Computed values

We ran DFT (r2SCAN) on CaCu2F8 (I422) and found that its B_0 is 39 GPa.
We ran DFT-PBEsol on TaW2Ti4Cu2 (C2/m, #12) and found that its electronic density of states near the Fermi level (within about 0.2 eV) is 1.015 states/eV per atom, its modulus of rigidity (Hill average) is 46.92 GPa, its polycrystalline Young's modulus (Hill) is 128.4 GPa, its ν_VRH is 0.369, its aggregate compressional wave velocity V_P is 4.623 km/s and its polycrystalline transverse sound velocity is 2.109 km/s.